Computed values

Zn2Sn2SbAs3 (space group C2) was studied in r2SCAN+rVV10, harmonic, where its phonon cutoff frequency from r2SCAN equals 238 cm⁻¹, its lattice vibrational entropy (r2SCAN, T = 298 K) equals 298.4 J/(mol K), its r²SCAN minimum phonon frequency (negative if imaginary, otherwise set to 0) equals 0 cm⁻¹, its square root of the one-axis MSD of antimony atoms at 0 K calculated with the r²SCAN functional equals 0.0389 Å, its mean vibration frequency of antimony atoms with the r²SCAN meta-GGA equals 129 cm⁻¹ and its antimony mean force constant ⟨F⟩ calculated with r2SCAN equals 148 N/m.
TlPm2I2 (space group R-3m) was studied in r2SCAN+rVV10, harmonic, where its phonon cutoff frequency from r2SCAN equals 152 cm⁻¹, its lattice vibrational entropy (r2SCAN, T = 298 K) equals 247.5 J/(mol K) and its wavenumber of the largest-magnitude imaginary phonon at the r2SCAN level including dispersion interactions (negative by convention, 0 if none) equals 0 cm⁻¹.
Within r2SCAN+rVV10, harmonic, PtIrTe3 (space group R-3m) is found to have a phonon cutoff frequency from r2SCAN of 182 cm⁻¹, a lattice vibrational entropy (r2SCAN, T = 298 K) of 199.0 J/(mol K), a r²SCAN minimum phonon frequency (negative if imaginary, otherwise set to 0) of 0 cm⁻¹, a square root of the one-axis MSD of tellurium atoms at 0 K calculated with the r²SCAN functional of 0.0347 Å, a mean vibration frequency of tellurium atoms with the r²SCAN meta-GGA of 127 cm⁻¹ and a tellurium mean force constant ⟨F⟩ calculated with r2SCAN of 133 N/m.
Nd5AlTe4 (space group I4/m) was studied in r2SCAN+rVV10, harmonic, where its phonon cutoff frequency from r2SCAN equals 263 cm⁻¹, its lattice vibrational entropy (r2SCAN, T = 298 K) equals 426 J/(mol K), its r²SCAN minimum phonon frequency (negative if imaginary, otherwise set to 0) equals 0 cm⁻¹, its square root of the one-axis MSD of tellurium atoms at 0 K calculated with the r²SCAN functional equals 0.0375 Å, its mean vibration frequency of tellurium atoms with the r²SCAN meta-GGA equals 112 cm⁻¹ and its tellurium mean force constant ⟨F⟩ calculated with r2SCAN equals 104 N/m.
Li3Tb5Te8 (space group R-3m) was studied in r2SCAN+rVV10, harmonic, where its phonon cutoff frequency from r2SCAN equals 208 cm⁻¹, its lattice vibrational entropy (r2SCAN, T = 298 K) equals 685 J/(mol K), its r²SCAN minimum phonon frequency (negative if imaginary, otherwise set to 0) equals 0 cm⁻¹, its square root of the one-axis MSD of tellurium atoms at 0 K calculated with the r²SCAN functional equals 0.0389 Å, its mean vibration frequency of tellurium atoms with the r²SCAN meta-GGA equals 105 cm⁻¹ and its tellurium mean force constant ⟨F⟩ calculated with r2SCAN equals 92 N/m.
Al5Sb3Te3 (space group Pmm2) was studied in r2SCAN+rVV10, harmonic, where its phonon cutoff frequency from r2SCAN equals 367 cm⁻¹, its lattice vibrational entropy (r2SCAN, T = 298 K) equals 382 J/(mol K), its r²SCAN minimum phonon frequency (negative if imaginary, otherwise set to 0) equals 0 cm⁻¹, its square root of the one-axis MSD of antimony atoms at 0 K calculated with the r²SCAN functional equals 0.0396 Å, its mean vibration frequency of antimony atoms with the r²SCAN meta-GGA equals 122 cm⁻¹ and its antimony mean force constant ⟨F⟩ calculated with r2SCAN equals 153 N/m.
Y3NiSn3 (space group C2/m) was studied in r2SCAN+rVV10, harmonic, where its phonon cutoff frequency from r2SCAN equals 226 cm⁻¹, its lattice vibrational entropy (r2SCAN, T = 298 K) equals 270.9 J/(mol K), its r²SCAN minimum phonon frequency (negative if imaginary, otherwise set to 0) equals 0 cm⁻¹, its square root of the one-axis MSD of tin atoms at 0 K calculated with the r²SCAN functional equals 0.0372 Å, its mean vibration frequency of tin atoms with the r²SCAN meta-GGA equals 122 cm⁻¹ and its tin mean force constant ⟨F⟩ calculated with r2SCAN equals 119 N/m.
Within r2SCAN+rVV10, harmonic, AgCu2SbTe4 (space group I-42m) is found to have a phonon cutoff frequency from r2SCAN of 184 cm⁻¹, a lattice vibrational entropy (r2SCAN, T = 298 K) of 357.6 J/(mol K), a r²SCAN minimum phonon frequency (negative if imaginary, otherwise set to 0) of 0 cm⁻¹, a square root of the one-axis MSD of antimony atoms at 0 K calculated with the r²SCAN functional of 0.0405 Å, a mean vibration frequency of antimony atoms with the r²SCAN meta-GGA of 124 cm⁻¹ and an antimony mean force constant ⟨F⟩ calculated with r2SCAN of 135 N/m.
La5Zn2O2 (space group Ima2) was studied in r2SCAN+rVV10, harmonic, where its phonon cutoff frequency from r2SCAN equals 403 cm⁻¹, its lattice vibrational entropy (r2SCAN, T = 298 K) equals 360.9 J/(mol K), its r²SCAN minimum phonon frequency (negative if imaginary, otherwise set to 0) equals 0 cm⁻¹, its r2SCAN+vdW rms vibrational amplitude of Zn per Cartesian direction at 0 K equals 0.0546 Å, its mean vibration frequency of zinc atoms with the r²SCAN meta-GGA equals 107 cm⁻¹ and its zinc mean force constant ⟨F⟩ calculated with r2SCAN equals 51 N/m.
Within r2SCAN+rVV10, harmonic, Pt2InTe3 (space group P-3m1) is found to have a phonon cutoff frequency from r2SCAN of 183 cm⁻¹, a lattice vibrational entropy (r2SCAN, T = 298 K) of 250.8 J/(mol K), a r²SCAN minimum phonon frequency (negative if imaginary, otherwise set to 0) of 0 cm⁻¹, a square root of the one-axis MSD of tellurium atoms at 0 K calculated with the r²SCAN functional of 0.0356 Å, a mean vibration frequency of tellurium atoms with the r²SCAN meta-GGA of 128 cm⁻¹ and a tellurium mean force constant ⟨F⟩ calculated with r2SCAN of 136 N/m.
Within r2SCAN+rVV10, harmonic, Sb4As3 (space group R-3m) is found to have a phonon cutoff frequency from r2SCAN of 212 cm⁻¹, a lattice vibrational entropy (r2SCAN, T = 298 K) of 291.2 J/(mol K), a r²SCAN minimum phonon frequency (negative if imaginary, otherwise set to 0) of 0 cm⁻¹, a square root of the one-axis MSD of antimony atoms at 0 K calculated with the r²SCAN functional of 0.0406 Å, a mean vibration frequency of antimony atoms with the r²SCAN meta-GGA of 108 cm⁻¹ and an antimony mean force constant ⟨F⟩ calculated with r2SCAN of 102 N/m.
Within r2SCAN+rVV10, harmonic, Sc3SbTe2 (space group Immm) is found to have a phonon cutoff frequency from r2SCAN of 227 cm⁻¹, a lattice vibrational entropy (r2SCAN, T = 298 K) of 227.4 J/(mol K), a r²SCAN minimum phonon frequency (negative if imaginary, otherwise set to 0) of 0 cm⁻¹, a square root of the one-axis MSD of tellurium atoms at 0 K calculated with the r²SCAN functional of 0.0379 Å, a mean vibration frequency of tellurium atoms with the r²SCAN meta-GGA of 110 cm⁻¹ and a tellurium mean force constant ⟨F⟩ calculated with r2SCAN of 107 N/m.
Cu3GaTe4 (space group Pmn21) was studied in r2SCAN+rVV10, harmonic, where its phonon cutoff frequency from r2SCAN equals 204 cm⁻¹, its lattice vibrational entropy (r2SCAN, T = 298 K) equals 321.6 J/(mol K), its r²SCAN minimum phonon frequency (negative if imaginary, otherwise set to 0) equals 0 cm⁻¹, its square root of the one-axis MSD of tellurium atoms at 0 K calculated with the r²SCAN functional equals 0.0398 Å, its mean vibration frequency of tellurium atoms with the r²SCAN meta-GGA equals 116 cm⁻¹ and its tellurium mean force constant ⟨F⟩ calculated with r2SCAN equals 127 N/m.
HgGaSbTe (space group R3m) was studied in r2SCAN+rVV10, harmonic, where its phonon cutoff frequency from r2SCAN equals 215 cm⁻¹, its lattice vibrational entropy (r2SCAN, T = 298 K) equals 184.0 J/(mol K), its r²SCAN minimum phonon frequency (negative if imaginary, otherwise set to 0) equals 0 cm⁻¹, its square root of the one-axis MSD of tellurium atoms at 0 K calculated with the r²SCAN functional equals 0.0423 Å, its mean vibration frequency of tellurium atoms with the r²SCAN meta-GGA equals 113 cm⁻¹ and its tellurium mean force constant ⟨F⟩ calculated with r2SCAN equals 112 N/m.
Within r2SCAN+rVV10, harmonic, Ba3Zn2Ga4 (space group P-6m2) is found to have a phonon cutoff frequency from r2SCAN of 212 cm⁻¹, a lattice vibrational entropy (r2SCAN, T = 298 K) of 400.5 J/(mol K), a r²SCAN minimum phonon frequency (negative if imaginary, otherwise set to 0) of 0 cm⁻¹, a mean vibration frequency of zinc atoms with the r²SCAN meta-GGA of 110 cm⁻¹ and a zinc mean force constant ⟨F⟩ calculated with r2SCAN of 54 N/m.
CaSeO4 (space group I41/a) was studied in r2SCAN+rVV10, harmonic, where its phonon cutoff frequency from r2SCAN equals 934 cm⁻¹, its lattice vibrational entropy (r2SCAN, T = 298 K) equals 110.4 J/(mol K), its r²SCAN minimum phonon frequency (negative if imaginary, otherwise set to 0) equals 0 cm⁻¹ and its volumetric C_V at 298 K from vdW-corrected r²SCAN harmonic phonons equals 2.467 MJ/(m³·K).